Simulation summary

DD-r2SCANH run on Si (C2/m), neutral interstitial O atom (Oᵢ), 54-atom supercell finished: theoretical widest gap near the Fermi level = 1.280 eV, theoretical gap between filled and empty levels = 1.280 eV; vs experimental value: undoped Si (phase not stated): band gap 1.12 eV (near room temperature)
r2SCAN+rVV10 run on Ta₂NbSe₄S₂ (P3m1) finished: formation energy = -1.0 eV/atom
r2SCAN with HSE06 band edges run on Ba₂LaSbO₆ (R3̄), O-site N (NO) finished: unpaired electrons (charge +3) = 0.00, unpaired electrons (charge +2) = 1, unpaired electrons (charge 0) = 1, unpaired electrons (charge -1) = 0.00
r²SCAN run on YSi3 (I4/mmm) finished: mean Bader charge (Y) = 1.60 e, mean Bader charge (Si) = -0.53 e
r2SCAN with HSE06 band edges run on SrCaSi (Pnma), native Sr interstitial (Srᵢ) (remark: further charges may be stable) finished: transition level above valence band (+2/+1) = 0.83 eV, transition level below conduction band (+2/+1) = 0.03 eV, transition level above valence band (+1/0) = 0.85 eV, transition level below conduction band (+1/0) = 0.01 eV
PET-OMAD-S (machine-learned potential) run on Na₂InGaTe₄ (I4̄2m) finished: elastic constant C11 = 28.71 GPa, elastic constant C12 = 25.71 GPa, elastic constant C13 = 18.23 GPa, elastic constant C33 = 41.17 GPa, elastic constant C44 = -0.32 GPa
r²SCAN run on RbAu₄In₂ (I4/mcm) finished: states at the Fermi level = 0.28 per eV per atom
r²SCAN run on Fe₂Ni₆Cu (C2/m) finished: volume = 11 Å³/atom
r2SCAN+U+rVV10 run on TlFeBr₄ (I4₁/amd) finished: field gradient Vzz (Tl) = -3.21 ×10²¹ V/m², field gradient's asymmetry (Tl) = 0.10, field gradient Vzz (Fe) = -1.08 ×10²¹ V/m², field gradient's asymmetry (Fe) = 0.02, field gradient Vzz (Br) = 22.4 ×10²¹ V/m², field gradient's asymmetry (Br) = 0.32
r2SCAN + spin-orbit coupling run on NiRh₄CuAl₂ (P4/mmm) finished: orbital moments (spins along c, Ni) = 0.081 μB, orbital moments (spins along c, Cu) = -0.003 μB, orbital moments (spins along a, Ni) = 0.086 μB, orbital moments (spins along a, Cu) = 0.001 μB
r2SCAN+rVV10 run on Imm2 Cu₂GeTe₃ (010)/F4̄3m GaSb (110) stack finished: shortest distance across = 2.53 Å, interface dipole = -0.0289 eV
r²SCAN run on CaRu₂C₂ (Fddd) finished: bulk modulus = 205 GPa
r2SCAN+rVV10 run on BaSrAs (P3m1) finished: volume = 49 Å³/atom
HSE06+BSE run on LiO (P6̄m2), shear strain of +4.5% between the [0001] and [112̄0] directions finished: binding energy of the lowest direct exciton = 2.574 eV
r²SCAN run on Ti2CuBi3 (P-4m2) finished: wavelength (dip in reflectance) = 420 nm, reflectance (dip in reflectance) = 55 %
r²SCAN run on Y₄Ag₂AuGa (R3̄m) (remark: metallic, and in good metals electrons carry most of the heat) finished: bulk over shear modulus = 2.58, longitudinal sound speed = 3.98 km/s, transverse sound speed = 2.01 km/s, mean sound speed = 2.26 km/s, Debye temperature = 235 K, minimum lattice thermal conductivity = 0.55 W/(m K)
r2SCAN+D3(BJ)-ATM run on Ca₃CdO₄ (Cmmm) finished: static dielectric constant = 14
r²SCAN run on NpN₂ (Fm3̄m) finished: density = 12.3 g/cm³
r²SCAN run on Cu₂AuZn (Pmm2) finished: nearest neighbours (Cu–Zn) = 2.51 Å, nearest neighbours (Cu–Cu) = 2.54 Å, nearest neighbours (Cu–Au) = 2.70 Å
HSE run on NaLi₂CeCl₆ (R3) finished: theoretical band gap = 4.8 eV
r2SCAN+rVV10 with HSE06 band edges run on Cmcm InVO4(001) on P31c Ge3N4(10-10) finished: valence offset (film less substrate) = -0.897 eV, conduction offset (film less substrate) = -0.0722 eV
r²SCAN run on Cs₂ThF₆ (Immm) finished: electron density of states mass = 1.8 m_e, effective density of conduction states at 300 K = 6.1e+19 per cm³, distance to the next conduction band = 0.22 eV, hole mass = 7.8 m_e, hole density of states mass = 12 m_e, effective density of valence states at 300 K = 1e+21 per cm³
r2SCAN+rVV10 run on Cs₂UO₂Cl₄ (C2/m), 300 K finished: frequency below which heat is carried in 100 nm grains (50%) = 29 cm-1, frequency below which heat is carried in 100 nm grains (90%) = 246 cm-1
r²SCAN run on CrNi7 (P-6m2), Ag substituting for Ni (site 1 of 3), 1 in 21 finished: density of states within about 0.4 eV of the Fermi level = 1.267 states/eV per atom, spin polarisation near the Fermi level = -28.94 %, largest spin moment on one atom = 2.720 μB